Task: estimate the r2SCAN+rVV10 result for WN(10$\bar{1}$0) (P$\bar{6}$m2)/Cu$_{2}$CdGeTe$_{4}$(001) (I$\bar{4}$2m).
Answer: d$_{min}$ (film–substrate) 1.96 angstrom and interface dipole 0.26 eV

Q: What does r2SCAN+rVV10 give for BN(110) (F$\bar{4}$3m)/C(111) (Fd$\bar{3}$m), coincidence cell 3?
A: The d$_{min}$ (film–substrate) is 1.44 angstrom.

Task: estimate the r²SCAN result for KCu2TaS4 in Ama2.
Answer: energy above the convex hull 0.0 meV/atom, atomisation energy per atom 4.56 eV/atom, mass per unit volume 4.17 g/cm^3 and formation energy E$_{f}$ calculated with spin–orbit coupling (SOC) -1.005 eV/atom

Q: What does r2SCAN shifted to the HSE06 gap give for CaUO$_{2}$(SeO$_{3}$)$_{2}$ in P$\bar{1}$?
A: The refractive index at 589 nm at 22° to the c axis is 1.86, the refractive index n at 22° from [100] (λ = 589 nm) is 1.91 and the refractive index at 589 nm in a direction 18° from the b axis is 1.95.

Task: estimate the r2SCAN+rVV10 result for InGaS$_{3}$ in Cmc2$_{1}$ (at 300 K).
Answer: median phonon MFP for thermal transport 110 nm, median v$_{g}$ of heat-carrying phonons 2.4 km s⁻¹ and median lifetime of heat-carrying phonons 38 ps

Q: What does r²SCAN give for Mg6Ag5 in Immm?
A: The K$_{0}$ is 61 GPa.

Task: estimate the r2SCAN+rVV10 result for YSbBr$_{6}$ in C2.
Answer: yttrium 4d occupation number per atom 1.7, antimony 5s occupation number per atom 2.0, mean energy of the filled antimony 5s states measured from the valence band edge -7.42 eV, antimony 5p occupation number per atom 2.1, bromine 4p occupation number per atom 5.3 and mean energy of the filled bromine 4p states measured from the valence band edge -2.00 eV

Q: What does r²SCAN give for RhAuSn4 in P4/mmm?
A: The average Bader volume of Rh is 21.3 Å^3, the average Bader volume of Au is 25.1 Å^3 and the average Bader volume of Sn is 23.0 Å^3.